formula  symmetry  functional  result
As4FeIr3La2  P-4m2, tetragonal  r²SCAN  electric field gradient Vzz at La 2.31 ×10²¹ V/m²; η of the EFG at La 0.41; magnitude of e²qQ/h at the La site 11.5 MHz; highest La NQR frequency 2.42 MHz; electric field gradient Vzz at Fe -3.78 ×10²¹ V/m²; η of the EFG at Fe 0.00
LaRh2SnGe  P4/nmm  r²SCAN  electric field gradient Vzz at La 6.66 ×10²¹ V/m²; η of the EFG at La 0.00; magnitude of e²qQ/h at the La site 33.2 MHz; highest La NQR frequency 7.11 MHz; electric field gradient Vzz at Sn -12.2 ×10²¹ V/m²; η of the EFG at Sn 0.00
CaGaInPt  C2/m, monoclinic  r²SCAN  electric field gradient Vzz at Ca 3.05 ×10²¹ V/m²; η of the EFG at Ca 0.96; magnitude of e²qQ/h at the Ca site 3.01 MHz; highest Ca NQR frequency 0.581 MHz; electric field gradient Vzz at In 7.75 ×10²¹ V/m²; η of the EFG at In 0.69
AgGa2O2(PO4)  C2/c  r²SCAN  electric field gradient Vzz at Ag -8.15 ×10²¹ V/m²; η of the EFG at Ag 0.63; electric field gradient Vzz at Ga -4.33 ×10²¹ V/m²; η of the EFG at Ga 0.82; magnitude of e²qQ/h at the Ga site 17.9 MHz; highest Ga NQR frequency 9.92 MHz
F4InV  C2/c, monoclinic  r²SCAN+U  electric field gradient Vzz at In -5.34 ×10²¹ V/m²; η of the EFG at In 0.23; magnitude of e²qQ/h at the In site 99.8 MHz; highest In NQR frequency 16.6 MHz; electric field gradient Vzz at V -7.79 ×10²¹ V/m²; η of the EFG at V 0.52
LaOPPt  P4/nmm, tetragonal  r²SCAN  electric field gradient Vzz at La 8.96 ×10²¹ V/m²; η of the EFG at La 0.00; magnitude of e²qQ/h at the La site 44.6 MHz; highest La NQR frequency 9.56 MHz; electric field gradient Vzz at P -1.58 ×10²¹ V/m²; η of the EFG at P 0.00
AuSb2Sr4  R-3m, rhombohedral  r²SCAN+rVV10  electric field gradient Vzz at Sb 0.33 ×10²¹ V/m²; η of the EFG at Sb 0.00; magnitude of e²qQ/h at the Sb site 4.33 MHz; highest Sb NQR frequency 1.30 MHz
C2H6KN4O4P  Fdd2  r²SCAN+rVV10  electric field gradient Vzz at P -5.36 ×10²¹ V/m²; η of the EFG at P 0.45
Ni4TaTi  P4/mmm, tetragonal  r²SCAN  electric field gradient Vzz at Ti 1.05 ×10²¹ V/m²; η of the EFG at Ti 0.00; magnitude of e²qQ/h at the Ti site 6.29 MHz; highest Ti NQR frequency 1.35 MHz; electric field gradient Vzz at Ta 5.76 ×10²¹ V/m²; η of the EFG at Ta 0.00
Br7Cs2KMg2  I4/mmm, tetragonal  r²SCAN+rVV10  electric field gradient Vzz at Cs -0.48 ×10²¹ V/m²; η of the EFG at Cs 0.00; magnitude of e²qQ/h at the Cs site 0.040 MHz; highest Cs NQR frequency 0.009 MHz; electric field gradient Vzz at K 0.104 ×10²¹ V/m²; η of the EFG at K 0.00
I6NaPb2Tl  R3, rhombohedral  r²SCAN+rVV10  electric field gradient Vzz at Na 0.06 ×10²¹ V/m²; η of the EFG at Na 0.00; magnitude of e²qQ/h at the Na site 0.152 MHz; highest Na NQR frequency 0.076 MHz; electric field gradient Vzz at Tl 3.06 ×10²¹ V/m²; η of the EFG at Tl 0.00
Ba2MnTe3  Pnma, orthorhombic  r²SCAN+rVV10  electric field gradient Vzz at Mn -1.10 ×10²¹ V/m²; η of the EFG at Mn 0.36; magnitude of e²qQ/h at the Mn site 8.77 MHz; highest Mn NQR frequency 2.57 MHz
AgAuSe4  P21/m, monoclinic  r²SCAN+rVV10  electric field gradient Vzz at Ag -8.47 ×10²¹ V/m²; η of the EFG at Ag 0.19
Ni4PtSc  F-43m, cubic  r²SCAN  electric field gradient Vzz at Sc 0.00 ×10²¹ V/m²; electric field gradient Vzz at Ni 1.39 ×10²¹ V/m²; η of the EFG at Ni 0.00; magnitude of e²qQ/h at the Ni site 5.44 MHz; highest Ni NQR frequency 2.72 MHz; electric field gradient Vzz at Pt 0.00 ×10²¹ V/m²
Cs2MnGeBr6  Fm-3m  r²SCAN+U+rVV10  electric field gradient Vzz at Cs 0.00 ×10²¹ V/m²; electric field gradient Vzz at Mn 0.00 ×10²¹ V/m²; electric field gradient Vzz at Ge -0.143 ×10²¹ V/m²; η of the EFG at Ge 0.00; magnitude of e²qQ/h at the Ge site 0.676 MHz; highest Ge NQR frequency 0.113 MHz
Ba8PtS3I4  R-3m  r²SCAN+rVV10  electric field gradient Vzz at S -1.25 ×10²¹ V/m²; η of the EFG at S 0.27; magnitude of e²qQ/h at the S site 2.09 MHz; highest S NQR frequency 1.06 MHz
Cu2GaAlSe4  I-42m  r²SCAN  electric field gradient Vzz at Se -16.1 ×10²¹ V/m²; η of the EFG at Se 0.94
Au6Pd2Ta  C2/m, monoclinic  r²SCAN  electric field gradient Vzz at Ta -7.26 ×10²¹ V/m²; η of the EFG at Ta 0.15; magnitude of e²qQ/h at the Ta site 557 MHz; highest Ta NQR frequency 119 MHz; electric field gradient Vzz at Pd -4.90 ×10²¹ V/m²; η of the EFG at Pd 0.52
La6NTe5  C2/m, monoclinic  r²SCAN+rVV10  electric field gradient Vzz at N 1.31 ×10²¹ V/m²; η of the EFG at N 0.06; magnitude of e²qQ/h at the N site 0.648 MHz; highest N NQR frequency 0.496 MHz
AuBa4Sn  C2/c, monoclinic  r²SCAN  electric field gradient Vzz at Sn 7.53 ×10²¹ V/m²
AgBa4Bi3O12  Im-3m, cubic  r²SCAN  electric field gradient Vzz at Ag 0.00 ×10²¹ V/m²; electric field gradient Vzz at Ba -1.76 ×10²¹ V/m²; η of the EFG at Ba 0.00; magnitude of e²qQ/h at the Ba site 10.0 MHz; highest Ba NQR frequency 5.02 MHz; electric field gradient Vzz at Bi -35.5 ×10²¹ V/m²
Al2Mg2Y  I4/mmm, tetragonal  r²SCAN  electric field gradient Vzz at Y 4.35 ×10²¹ V/m²; η of the EFG at Y 0.00; electric field gradient Vzz at Mg -0.58 ×10²¹ V/m²; η of the EFG at Mg 0.00; magnitude of e²qQ/h at the Mg site 2.80 MHz; highest Mg NQR frequency 0.841 MHz
RaBiAtO6  P312  r²SCAN  electric field gradient Vzz at At 0.193 ×10²¹ V/m²; η of the EFG at At 0.00; electric field gradient Vzz at O 9.40 ×10²¹ V/m²; η of the EFG at O 0.65; magnitude of e²qQ/h at the O site 5.82 MHz; highest O NQR frequency 1.63 MHz
CaRhSn3  I4mm, tetragonal  r²SCAN  electric field gradient Vzz at Ca 0.60 ×10²¹ V/m²; η of the EFG at Ca 0.00; magnitude of e²qQ/h at the Ca site 0.588 MHz; highest Ca NQR frequency 0.126 MHz; electric field gradient Vzz at Rh -0.39 ×10²¹ V/m²; η of the EFG at Rh 0.00
I4KSc  C2/c, monoclinic  r²SCAN+rVV10  electric field gradient Vzz at K -1.22 ×10²¹ V/m²; η of the EFG at K 0.88; magnitude of e²qQ/h at the K site 1.78 MHz; highest K NQR frequency 0.998 MHz; electric field gradient Vzz at Sc 0.97 ×10²¹ V/m²; η of the EFG at Sc 0.35
Ca2In5Zn  I4/mmm, tetragonal  r²SCAN  electric field gradient Vzz at Ca 0.11 ×10²¹ V/m²; η of the EFG at Ca 0.53; magnitude of e²qQ/h at the Ca site 0.106 MHz; highest Ca NQR frequency 0.022 MHz
Ag6F12Ra  R-3m, rhombohedral  r²SCAN  electric field gradient Vzz at Ag -5.40 ×10²¹ V/m²; η of the EFG at Ag 0.74; electric field gradient Vzz at Ra 19.7 ×10²¹ V/m²; η of the EFG at Ra 0.01
La2Pt6SnSi  Pmmn  r²SCAN  electric field gradient Vzz at Si -2.01 ×10²¹ V/m²; η of the EFG at Si 0.32
Ca2RhCuSn4  Amm2  r²SCAN  electric field gradient Vzz at Rh -3.82 ×10²¹ V/m²; η of the EFG at Rh 0.82; electric field gradient Vzz at Cu -0.51 ×10²¹ V/m²; η of the EFG at Cu 0.00; magnitude of e²qQ/h at the Cu site 2.69 MHz; highest Cu NQR frequency 1.34 MHz
Sc3Rh4P4  Immm  r²SCAN  electric field gradient Vzz at Rh 3.53 ×10²¹ V/m²; η of the EFG at Rh 0.77
Al4Ir2LaNi  R-3m, rhombohedral  r²SCAN  electric field gradient Vzz at La -1.15 ×10²¹ V/m²; η of the EFG at La 0.00; magnitude of e²qQ/h at the La site 5.74 MHz; highest La NQR frequency 1.23 MHz; electric field gradient Vzz at Ni 1.24 ×10²¹ V/m²; η of the EFG at Ni 0.00
FeZn3Zr4  P4/mmm, tetragonal  r²SCAN  electric field gradient Vzz at Fe -0.62 ×10²¹ V/m²; η of the EFG at Fe 0.00